Calculated properties

[r2SCAN+rVV10] BaMgGeS4 (P21/m): occupied S 3p band center relative to the valence band maximum = -2.42 eV
[r2SCAN+rVV10] hatchite (TlAgPbAs2S5): occupied Pb 6s band center relative to the valence band maximum = -6.83 eV, lead 6p occupation number per atom = 1.5, arsenic 4s occupation number per atom = 1.7, occupied As 4s band center relative to the valence band maximum = -10.49 eV, arsenic 4p occupation number per atom = 2.8, sulfur 3p occupation number per atom = 4.6